DFT results

We ran DFT-r2SCAN on B2 Co1 Ir1 N2 Y2 (P4̄m2, No. 115) and found that its electronic density of states N(EF) with SO coupling is 0.19 per eV per atom and its cohesive energy with SOC is 6.39 eV atom⁻¹. We ran DFT-r2SCAN on Au1 Hf2 Ni3 (P4mm, No. 99) and found that its electronic density of states N(EF) with SO coupling is 0.38 per eV per atom. We ran DFT-r2SCAN on La6FeAu2 (P21/c) and found that its electronic density of states N(EF) with SO coupling is 1.02 per eV per atom. When Mg6Ni2Sn (Immm) is calculated with DFT-r2SCAN, the electronic density of states N(EF) with SO coupling is 0.42 per eV per atom. We ran DFT-r2SCAN on Hf2 N4 Y1 Zr1 (Imma, No. 74) and found that its electronic density of states N(EF) with SO coupling is 0.25 per eV per atom and its cohesive energy with SOC is 7.04 eV atom⁻¹. When La5 Sb8 Y3 (R3̄m, No. 166) is calculated with r2SCAN+rVV10, the electronic density of states N(EF) with SO coupling is 0.09 per eV per atom. When Cr2 Se6 Tl3 V1 (C2/m, No. 12) is calculated with DFT-r2SCAN, the electronic density of states N(EF) with SO coupling is 0.26 per eV per atom. We ran DFT-r2SCAN on Sb1 Ti2 (Pnma, No. 62) and found that its electronic density of states N(EF) with SO coupling is 0.74 per eV per atom. When Os1 Tc1 (P6̄m2, No. 187) is calculated with DFT-r2SCAN, the electronic density of states N(EF) with SO coupling is 0.70 per eV per atom. When Au3 Ca4 Pd2 (P3̄m1, No. 164) is calculated with DFT-r2SCAN, the electronic density of states N(EF) with SO coupling is 0.37 per eV per atom. We ran DFT-r2SCAN on Au3 Na2 Si2 (C2/m, No. 12) and found that its electronic density of states N(EF) with SO coupling is 0.18 per eV per atom. When Ir1 Pd2 Sc5 (I4/mcm, No. 140) is calculated with DFT-r2SCAN, the electronic density of states N(EF) with SO coupling is 0.86 per eV per atom.